Compound; Space group; Theory; Result
C₈H₁₂ClN₃O; P1̄, #2; r2SCAN+rVV10; "electron DOS effective mass 5.6 m₀; conduction band effective density of states Nc at room temperature 3.3e+20 per cm³; splitting between the lowest and second-lowest conduction bands 0.02 eV; hole eff. mass 5.4 m₀; density-of-states mass md* for holes 6.9 m₀; valence-band effective DOS at room temperature 4.6e+20 per cm³"
CrNa₂CsH₆; Pnnm, #58; r2SCAN; "electron DOS effective mass 0.76 m₀; conduction band effective density of states Nc at room temperature 1.7e+19 per cm³; gap to the next-higher conduction band in the same spin channel 0.13 eV; density-of-states mass md* for holes 36 m₀; valence-band effective DOS at room temperature 5.4e+21 per cm³; energy separation to the next valence band of the same spin 0.00 eV"
Sr₃Ba₃As₂P₄; P6̄2m, #189; r2SCAN+rVV10; "electron DOS effective mass 0.42 m₀; conduction band effective density of states Nc at room temperature 6.8e+18 per cm³; splitting between the lowest and second-lowest conduction bands 0.46 eV; hole eff. mass 0.92 m₀; density-of-states mass md* for holes 1.5 m₀; valence-band effective DOS at room temperature 4.6e+19 per cm³"
W₃TeO₁₂; P1, #1; r2SCAN; "electron DOS effective mass 0.67 m₀; conduction band effective density of states Nc at room temperature 1.4e+19 per cm³; splitting between the lowest and second-lowest conduction bands 0.60 eV; hole eff. mass 3.3 m₀; density-of-states mass md* for holes 4.8 m₀; valence-band effective DOS at room temperature 2.6e+20 per cm³"
InAgKF₆; C2, #5; r2SCAN; "electron DOS effective mass 8.7 m₀; conduction band effective density of states Nc at room temperature 6.4e+20 per cm³; gap to the next-higher conduction band in the same spin channel 3.12 eV; exchange splitting between the conduction band minima of the two spin channels 3.10 eV; hole eff. mass 13 m₀; density-of-states mass md* for holes 8.1 m₀"
Co₂Ca₃O₇; Cc, #9; r2SCAN+U; "electron DOS effective mass 5.5 m₀; conduction band effective density of states Nc at room temperature 3.3e+20 per cm³; gap to the next-higher conduction band in the same spin channel 0.02 eV; hole eff. mass 5.0 m₀; density-of-states mass md* for holes 7.0 m₀; valence-band effective DOS at room temperature 4.6e+20 per cm³"
C12H12Br2CdN2; C2/c; r2SCAN+rVV10; "electron DOS effective mass 6.1 m₀; conduction band effective density of states Nc at room temperature 3.8e+20 per cm³; splitting between the lowest and second-lowest conduction bands 0.39 eV; hole eff. mass 5.4 m₀; density-of-states mass md* for holes 6.1 m₀; valence-band effective DOS at room temperature 3.8e+20 per cm³"
BiTlLiRb; R3m, #160; r2SCAN+rVV10; "electron DOS effective mass 0.91 m₀; conduction band effective density of states Nc at room temperature 2.2e+19 per cm³; splitting between the lowest and second-lowest conduction bands 1.54 eV; hole eff. mass 0.43 m₀; density-of-states mass md* for holes 1.4 m₀; valence-band effective DOS at room temperature 4e+19 per cm³"
sodium beryllate; P2₁/c, #14; r2SCAN; "electron DOS effective mass 0.50 m₀; conduction band effective density of states Nc at room temperature 8.9e+18 per cm³; splitting between the lowest and second-lowest conduction bands 1.02 eV; hole eff. mass 17 m₀; density-of-states mass md* for holes 14 m₀; valence-band effective DOS at room temperature 1.3e+21 per cm³"
Sc2Br3; C2/m; r2SCAN+rVV10; "electron DOS effective mass 3.0 m₀; conduction band effective density of states Nc at room temperature 1.3e+20 per cm³; splitting between the lowest and second-lowest conduction bands 0.18 eV; hole eff. mass 4.4 m₀; density-of-states mass md* for holes 4.5 m₀; valence-band effective DOS at room temperature 2.4e+20 per cm³"
strontium fluoride; P6̄2m, #189; r2SCAN; "electron DOS effective mass 0.60 m₀; conduction band effective density of states Nc at room temperature 1.2e+19 per cm³; splitting between the lowest and second-lowest conduction bands 1.21 eV; hole eff. mass 5.5 m₀; density-of-states mass md* for holes 17 m₀; valence-band effective DOS at room temperature 1.8e+21 per cm³"
IrAg₂Cl₂F₄; P1̄, #2; r2SCAN; "electron DOS effective mass 30 m₀; conduction band effective density of states Nc at room temperature 4.1e+21 per cm³; gap to the next-higher conduction band in the same spin channel 1.61 eV; hole eff. mass 1.3 m₀; density-of-states mass md* for holes 1.4 m₀; valence-band effective DOS at room temperature 4.4e+19 per cm³"
PbNaBr₂Cl; Cmcm, #63; r2SCAN+rVV10; "electron DOS effective mass 0.73 m₀; conduction band effective density of states Nc at room temperature 1.6e+19 per cm³; splitting between the lowest and second-lowest conduction bands 0.87 eV; hole eff. mass 3.1 m₀; density-of-states mass md* for holes 7.5 m₀; valence-band effective DOS at room temperature 5.1e+20 per cm³"
Cs3HfF7; Cm; r2SCAN; "electron DOS effective mass 0.51 m₀; conduction band effective density of states Nc at room temperature 9.1e+18 per cm³; splitting between the lowest and second-lowest conduction bands 1.01 eV; density-of-states mass md* for holes 24 m₀; valence-band effective DOS at room temperature 3e+21 per cm³; VB1–VB2 splitting 0.45 eV"
melilite-type Be₂Pr₂GeO₇; -; r2SCAN; "electron DOS effective mass 0.54 m₀; conduction band effective density of states Nc at room temperature 9.9e+18 per cm³; splitting between the lowest and second-lowest conduction bands 0.53 eV; hole eff. mass 7.9 m₀; density-of-states mass md* for holes 5.5 m₀; valence-band effective DOS at room temperature 3.2e+20 per cm³"
NaTmS₂O₈; P2₁/m, #11; r2SCAN; "electron DOS effective mass 5.7 m₀; conduction band effective density of states Nc at room temperature 3.4e+20 per cm³; splitting between the lowest and second-lowest conduction bands 0.00 eV; hole eff. mass 4.9 m₀; density-of-states mass md* for holes 11 m₀; valence-band effective DOS at room temperature 9.2e+20 per cm³"
vanadium dioxide; P4/ncc, #130; r2SCAN+U; "electron DOS effective mass 9.5 m₀; conduction band effective density of states Nc at room temperature 7.3e+20 per cm³; gap to the next-higher conduction band in the same spin channel 0.00 eV; hole eff. mass 3.1 m₀; density-of-states mass md* for holes 5.9 m₀; valence-band effective DOS at room temperature 3.6e+20 per cm³"
GaInBa₂S₅; Cmc2₁, #36; r2SCAN+rVV10; "electron DOS effective mass 1.2 m₀; conduction band effective density of states Nc at room temperature 3.1e+19 per cm³; splitting between the lowest and second-lowest conduction bands 0.15 eV; hole eff. mass 1.4 m₀; density-of-states mass md* for holes 1.6 m₀; valence-band effective DOS at room temperature 5e+19 per cm³"
Tl2CeSmS4; P2/m; r2SCAN+rVV10; "electron DOS effective mass 4.0 m₀; conduction band effective density of states Nc at room temperature 2e+20 per cm³; gap to the next-higher conduction band in the same spin channel 0.00 eV; exchange splitting between the conduction band minima of the two spin channels 0.21 eV; density-of-states mass md* for holes 13 m₀; valence-band effective DOS at room temperature 1.1e+21 per cm³"
Ra₂P₂S₆; P2₁/c, #14; r2SCAN+rVV10; "electron DOS effective mass 2.4 m₀; conduction band effective density of states Nc at room temperature 9.3e+19 per cm³; splitting between the lowest and second-lowest conduction bands 0.00 eV; hole eff. mass 2.1 m₀; density-of-states mass md* for holes 3.4 m₀; valence-band effective DOS at room temperature 1.6e+20 per cm³"
Ag₂BaO₂; I4₁/amd, #141; r2SCAN; "electron DOS effective mass 1.4 m₀; conduction band effective density of states Nc at room temperature 4e+19 per cm³; splitting between the lowest and second-lowest conduction bands 0.35 eV; hole eff. mass 1.6 m₀; density-of-states mass md* for holes 2.6 m₀; valence-band effective DOS at room temperature 1.1e+20 per cm³"
Fe₂Rb₇O₈; P2₁/c, #14; r2SCAN+U; "electron DOS effective mass 6.2 m₀; conduction band effective density of states Nc at room temperature 3.8e+20 per cm³; gap to the next-higher conduction band in the same spin channel 0.00 eV; exchange splitting between the conduction band minima of the two spin channels 1.42 eV; hole eff. mass 21 m₀; density-of-states mass md* for holes 8.7 m₀"
Mo₂V₄O₁₃; P1, #1; r2SCAN+U; "electron DOS effective mass 6.1 m₀; conduction band effective density of states Nc at room temperature 3.7e+20 per cm³; gap to the next-higher conduction band in the same spin channel 0.06 eV; exchange splitting between the conduction band minima of the two spin channels 0.27 eV; hole eff. mass 2.8 m₀; density-of-states mass md* for holes 3.6 m₀"
MnCs₂H₆; P6₃mc, #186; r2SCAN; "electron DOS effective mass 11 m₀; conduction band effective density of states Nc at room temperature 9.4e+20 per cm³; gap to the next-higher conduction band in the same spin channel 0.00 eV; exchange splitting between the conduction band minima of the two spin channels 0.20 eV; hole eff. mass 8.1 m₀; density-of-states mass md* for holes 12 m₀"
ZnAg₂Br₄; I4̄2m, #121; r2SCAN+rVV10; "electron DOS effective mass 0.29 m₀; conduction band effective density of states Nc at room temperature 4e+18 per cm³; splitting between the lowest and second-lowest conduction bands 2.78 eV; hole eff. mass 1.7 m₀; density-of-states mass md* for holes 2.5 m₀; valence-band effective DOS at room temperature 1e+20 per cm³"
Sn₂MgPbBr₈; P2/m, #10; r2SCAN+rVV10; "electron DOS effective mass 1.1 m₀; conduction band effective density of states Nc at room temperature 3.1e+19 per cm³; splitting between the lowest and second-lowest conduction bands 0.15 eV; hole eff. mass 0.86 m₀; density-of-states mass md* for holes 1.4 m₀; valence-band effective DOS at room temperature 4e+19 per cm³"
FeMgSiO₄; Pnma, #62; r2SCAN+U; "electron DOS effective mass 4.5 m₀; conduction band effective density of states Nc at room temperature 2.4e+20 per cm³; gap to the next-higher conduction band in the same spin channel 0.00 eV; hole eff. mass 46 m₀; density-of-states mass md* for holes 24 m₀; valence-band effective DOS at room temperature 2.9e+21 per cm³"
FeP3O9; P-1; r2SCAN+U; "electron DOS effective mass 22 m₀; conduction band effective density of states Nc at room temperature 2.5e+21 per cm³; gap to the next-higher conduction band in the same spin channel 0.01 eV; hole eff. mass 9.9 m₀; density-of-states mass md* for holes 6.9 m₀; valence-band effective DOS at room temperature 4.6e+20 per cm³"
K₃B₆O₁₀Br; R3m, #160; r2SCAN; "electron DOS effective mass 0.51 m₀; conduction band effective density of states Nc at room temperature 9.1e+18 per cm³; splitting between the lowest and second-lowest conduction bands 1.25 eV; hole eff. mass 24 m₀; density-of-states mass md* for holes 18 m₀; valence-band effective DOS at room temperature 1.9e+21 per cm³"
K₃TlSe₂O₈; P3̄m1, #164; r2SCAN; "electron DOS effective mass 0.58 m₀; conduction band effective density of states Nc at room temperature 1.1e+19 per cm³; splitting between the lowest and second-lowest conduction bands 1.34 eV; hole eff. mass 3.6 m₀; density-of-states mass md* for holes 5.4 m₀; valence-band effective DOS at room temperature 3.1e+20 per cm³"
U2Cm3O10; Cm; r2SCAN+U; "electron DOS effective mass 5.0 m₀; conduction band effective density of states Nc at room temperature 2.8e+20 per cm³; gap to the next-higher conduction band in the same spin channel 0.07 eV; exchange splitting between the conduction band minima of the two spin channels 0.12 eV; hole eff. mass 2.7 m₀; density-of-states mass md* for holes 1.7 m₀"
NiMgNaIO₆; P312, #149; r2SCAN; "electron DOS effective mass 0.57 m₀; conduction band effective density of states Nc at room temperature 1.1e+19 per cm³; gap to the next-higher conduction band in the same spin channel 0.87 eV; hole eff. mass 16 m₀; density-of-states mass md* for holes 15 m₀; valence-band effective DOS at room temperature 1.5e+21 per cm³"